DFT results

crystal & theory & remark & result \\
\hline
Cu–Nb glass (72 at.% Cu and 28 at.% Nb) & DFT (r2SCAN) & a learned potential made the glass; the alloy has partly unmixed; this method failed its lab check & thermal conductivity (electron + phonon) at 600 K 12.6 W/m·K \\
Ca–Zr–Si–B glass (54 at.% Ca, 7 at.% Zr, 15 at.% Si and 24 at.% B) & DFT (r2SCAN) & a learned potential made the glass; this method failed its lab check & thermal conductivity (electron + phonon) at 100 K 1.08 W/m·K; thermal conductivity (electron + phonon) at 150 K 1.49 W/m·K; thermal conductivity (electron + phonon) at 200 K 1.87 W/m·K; thermal conductivity (electron + phonon) at 250 K 2.24 W/m·K; thermal conductivity (electron + phonon) at 400 K 3.31 W/m·K; thermal conductivity (electron + phonon) at 500 K 4.03 W/m·K \\